{"compound": "Al6PAs4Sb", "space_group": "P3m1", "method": "DFT-r2SCAN", "cell volume V [Å³]": 281.9, "number of formula units Z": 1}
{"compound": "triclinic Br3F6V", "space_group": "P-1", "method": "r²SCAN+rVV10", "cell volume V [Å³]": 375.6, "number of formula units Z": 2}